First-principles data

DFT-r2SCAN gives Ba3Ta2O8 (R-3m) a volume of the conventional unit cell (hexagonal axes) of 681.7 Å³ and a number of atoms in the cell of 39.
DFT-r2SCAN predicts that Y$_{3}$Mg$_{3}$Ag$_{2}$Au (P$\bar{6}$2m) has a volume of the conventional unit cell of 209.2 Å³ and a number of atoms in the cell of 9.
r2SCAN+rVV10 predicts that K$_{2}$AuSb (R3m) has a volume of the conventional unit cell (hexagonal axes) of 355.8 Å³, a number of atoms in the cell of 12 and a volume per atom of 29.65 Å³.
DFT-PBEsol gives CdZn$_{4}$S$_{4}$Te (Cm) a volume of the conventional unit cell of 439.2 Å³ and a number of atoms in the cell of 20.
LAK gives SnSi7Ge8 (P-4m2) a volume of the conventional unit cell (16 atoms) of 369.0 Å³.
DFT-HSE06 predicts that ordered Hf$_{0.5}$Zr$_{0.5}$O$_{2}$ (P4/nbm) has a volume of the conventional unit cell (12 atoms) of 131.9 Å³ and a volume per atom of 10.99 Å³.
HISS predicts that In$_{3}$Al$_{2}$GaN$_{6}$ (C2/m) has a volume of the conventional unit cell (Z = 2) of 247.6 Å³ and a volume per atom of 10.32 Å³.
DFT-PBEsol gives Zn$_{3}$Hg$_{3}$SeTe$_{5}$ (Pmm2) a volume of the conventional unit cell (12 atoms) of 361.3 Å³.
GAM gives Hf$_{3}$WC$_{4}$ (Pm$\bar{3}$m) a volume of the conventional unit cell (8 atoms) of 93.00 Å³.
r2SCAN+rVV10 gives CoCO$_{3}$ (R$\bar{3}$c) a volume of the conventional unit cell (hexagonal axes, Z = 6) of 274.2 Å³ and a volume per atom of 9.140 Å³.
PET-OMAD-S (machine-learned potential) predicts that Ta$_{2}$VSi$_{2}$ (P4/mbm) has a volume of the conventional unit cell (10 atoms) of 146.5 Å³.
r2SCAN+rVV10 gives K$_{4}$Tb$_{3}$ErS$_{8}$ (R$\bar{3}$m) a volume of the conventional unit cell (hexagonal axes) of 1222 Å³ and a number of formula units Z of 3.
PET-OMat-S (machine-learned potential) predicts that PbFe$_{2}$HfO$_{6}$ (R32) (remark: not the ground state) has a volume of the conventional unit cell (hexagonal axes, 30 atoms) of 361.2 Å³.
DFT (LDA) predicts that SnTe (P63mc) has a volume of the conventional unit cell of 249.6 Å³ and a number of formula units Z of 4.
r2SCAN+rVV10 gives ScMnFeCo$_{3}$ (R3m) a volume of the conventional unit cell (hexagonal axes, 18 atoms) of 234.8 Å³.
DFT-PBE gives GaAlN$_{2}$ (R3m) a volume of the conventional unit cell (hexagonal axes) of 135.3 Å³, a number of formula units Z of 3 and a volume per atom of 11.27 Å³.
r2SCAN+rVV10 gives CoTeI (P2$_{1}$/m) a volume of the conventional unit cell of 156.6 Å³ and a number of atoms in the cell of 6.
PBE+D3(BJ) gives IrTe$_{2}$ (P$\bar{3}$m1) a volume of the conventional unit cell of 71.08 Å³ and a number of formula units Z of 1.
r2SCAN+rVV10 gives ordered Ge$_{0.125}$Si$_{0.875}$ (R$\bar{3}$m) a volume of the conventional unit cell (hexagonal axes) of 974.9 Å³, a number of atoms in the cell of 48 and a volume per atom of 20.31 Å³.
DFT-r2SCAN gives BaSrCd$_{4}$N$_{4}$ (C2/m) a volume of the conventional unit cell (20 atoms) of 344.9 Å³.
DFT-PBE predicts that MgO (Fm-3m) has a volume of the conventional unit cell of 76.97 Å³ and a number of formula units Z of 4.
r2SCAN+rVV10 gives rhombohedral Mo2SnHgS4 (R-3m) a volume of the conventional unit cell (hexagonal axes, Z = 3) of 484.3 Å³.
PET-OMat-S (machine-learned potential) gives Zr$_{2}$N (P$\bar{3}$m1) a volume of the conventional unit cell of 49.28 Å³ and a number of formula units Z of 1.
DFT-r2SCAN gives Ta$_{2}$Nb$_{3}$Ru (Cmmm) a volume of the conventional unit cell of 412.1 Å³ and a number of formula units Z of 4.